Calculated properties

DFT (r2SCAN) gives Cs$_4$CdF$_6$ (cesium cadmium fluoride) (R$\bar{3}$c, no. 167) a mean Bader charge (Cs) of 0.90 e, a mean Bader charge (Cd) of 1.44 e and a mean Bader charge (F) of -0.84 e. r2SCAN+rVV10 predicts that Cs2EuBr2Cl2 (I4/mmm) has an energy above hull of 22 meV/atom, a cohesive energy of 3.73 eV/atom and a density of 3.89 g/cm³. DFT (r2SCAN) gives recoil-free γ-ray resonance absorption by tin-119 in Y$_3$SnS$_6$ (yttrium tin sulfide) (Cmc2$_1$, no. 36) an isomer shift against CaSnO3 or SnO2 (Sn) of 2.39 mm/s, a quadrupole splitting (Sn) of -0.48 mm/s, a field gradient Vzz (Sn) of 5.36 ×10²¹ V/m² and a field gradient's asymmetry (Sn) of 0.70. r2SCAN+rVV10 gives the (1 0 0) surface of CaPtGa$_4$ intermetallic (Cmcm, no. 63) a surface energy of 1.18 J/m2. r2SCAN+rVV10 gives RbLiLa2Se4 (Cmcm) an electron mass (along a) of 0.39 m_e, an electron mass (along b) of 0.85 m_e and an electron mass (along c) of 2.3 m_e. phonons alone in r2SCAN, at 300 K predicts that KAu$_3$In$_4$ intermetallic (C2/m, no. 12) has a mean free path of electrons at 300 K in r2SCAN of 5.2 nm. r2SCAN+rVV10 gives C19H7BF10O (P-1) an electrons per atom (filled shells, C 2p) of 2.6, a band centre from the valence band top (filled shells, C 2p) of -5.07 eV, an electrons per atom (filled shells, H 1s) of 0.7, a band centre from the valence band top (filled shells, H 1s) of -5.09 eV, an electrons per atom (filled shells, B 2p) of 1.5 and a band centre from the valence band top (filled shells, B 2p) of -4.86 eV. DFT (r2SCAN) predicts that ThSiSe (I4/mmm, no. 139) has a field gradient Vzz (Se) of -3.00 ×10²¹ V/m² and a field gradient's asymmetry (Se) of 0.00.